Crystal	Space group	Functional	Result
monoclinic Y6P2NS3	C2/m	DFT-r2SCAN	ε″ (interband, 0.5 eV) 56; ε″ (interband, 0.75 eV) 18; ε″ (interband, 1 eV) 10; ε″ (interband, 1.25 eV) 6.3; ε″ (interband, 1.5 eV) 3.5; ε″ (interband, 2 eV) 1.6
hexagonal SnAuAg6	P-6m2	DFT-r2SCAN	ε″ (interband, 0.5 eV) 154; ε″ (interband, 0.75 eV) 97; ε″ (interband, 1 eV) 62; ε″ (interband, 1.25 eV) 37; ε″ (interband, 1.5 eV) 21; ε″ (interband, 2 eV) 11
tetragonal ZnTa3	P4/mmm	DFT-r2SCAN	ε″ (interband, 3 eV) 17; ε″ (interband, 5 eV) 10
monoclinic CrP2	C2/m	DFT-r2SCAN	ε″ (interband, 3 eV) 19; ε″ (interband, 5 eV) 23
Ta4SiC2As	P-6m2	DFT-r2SCAN	ε″ (interband, 0.5 eV) 43; ε″ (interband, 0.75 eV) 27; ε″ (interband, 1 eV) 34; ε″ (interband, 1.25 eV) 34; ε″ (interband, 1.5 eV) 31; ε″ (interband, 2 eV) 27
tetragonal Au5AgCa4	P4/mmm	DFT-r2SCAN	ε″ (interband, 0.5 eV) 72; ε″ (interband, 0.75 eV) 22; ε″ (interband, 1 eV) 13; ε″ (interband, 1.25 eV) 11; ε″ (interband, 1.5 eV) 13; ε″ (interband, 2 eV) 9.6
tetragonal Ir2TaZrLa	I-4m2	DFT-r2SCAN	ε″ (interband, 3 eV) 11; ε″ (interband, 5 eV) 13
rhombohedral AlCuNiCa	R3m	DFT-r2SCAN	ε″ (interband, 0.5 eV) 33; ε″ (interband, 0.75 eV) 14; ε″ (interband, 1 eV) 11; ε″ (interband, 1.25 eV) 14; ε″ (interband, 1.5 eV) 9.0; ε″ (interband, 2 eV) 8.9
tetragonal Ga6ZnCa	P4/mmm	DFT-r2SCAN	ε″ (interband, 0.5 eV) 110; ε″ (interband, 0.75 eV) 52; ε″ (interband, 1 eV) 41; ε″ (interband, 1.25 eV) 33; ε″ (interband, 1.5 eV) 23; ε″ (interband, 2 eV) 26
orthorhombic AlZn2Y2	Immm	DFT-r2SCAN	ε″ (interband, 0.5 eV) 48; ε″ (interband, 0.75 eV) 48; ε″ (interband, 1 eV) 39; ε″ (interband, 1.25 eV) 27; ε″ (interband, 1.5 eV) 25; ε″ (interband, 2 eV) 15
La4Ag	I4/mmm	DFT-r2SCAN	ε″ (interband, 0.5 eV) 45; ε″ (interband, 0.75 eV) 38; ε″ (interband, 1 eV) 39; ε″ (interband, 1.25 eV) 41; ε″ (interband, 1.5 eV) 34; ε″ (interband, 2 eV) 21
orthorhombic AlMg6Ca	Amm2	DFT-r2SCAN	ε″ (interband, 0.5 eV) 132; ε″ (interband, 0.75 eV) 64; ε″ (interband, 1 eV) 40; ε″ (interband, 1.25 eV) 38; ε″ (interband, 1.5 eV) 34; ε″ (interband, 2 eV) 15